{"formula": "Co2FePd2Pt4", "sg": "Cm", "xc": "r²SCAN", "volume [Å³/atom]": 14.2}